Calculated properties

Q: What does DFT-r2SCAN give for rhombohedral Sc2PS (R-3m)?
A: The number of 3d electrons per scandium atom in filled states is 1.9, the occupied Sc 3d band center relative to the Fermi level is -3.54 eV, the number of 3p electrons per phosphorus atom in filled states is 4.1, the occupied P 3p band center relative to the Fermi level is -3.57 eV, the number of 3p electrons per sulfur atom in filled states is 4.8 and the occupied S 3p band center relative to the Fermi level is -5.21 eV.

Q: What does r²SCAN+U give for monoclinic CsTi3Si2O(PO4)6 (C2/c)?
A: The number of 5p electrons per cesium atom in filled states is 6.0, the barycentre of the filled part of the Cs 5p band referenced to the valence band edge Ev is -8.58 eV, the number of 3d electrons per titanium atom in filled states is 1.9, the barycentre of the filled part of the Ti 3d band referenced to the valence band edge Ev is -5.81 eV, the number of 3p electrons per silicon atom in filled states is 0.9 and the barycentre of the filled part of the Si 3p band referenced to the valence band edge Ev is -8.95 eV.

Q: What does DFT-r2SCAN give for orthorhombic Ti3ZnB4 (Pmmm)?
A: The number of 3d electrons per titanium atom in filled states is 3.0, the occupied Ti 3d band center relative to the Fermi level is -2.47 eV, the number of 3d electrons per zinc atom in filled states is 9.9, the occupied Zn 3d band center relative to the Fermi level is -7.53 eV, the number of 2p electrons per boron atom in filled states is 2.7 and the occupied B 2p band center relative to the Fermi level is -4.61 eV.

Task: estimate the DFT-r2SCAN result for Mn2Al13 (P-1).
Answer: number of 3d electrons per manganese atom in filled states 6.1, occupied Mn 3d band center relative to the Fermi level -2.21 eV, number of 3p electrons per aluminum atom in filled states 2.1 and occupied Al 3p band center relative to the Fermi level -4.22 eV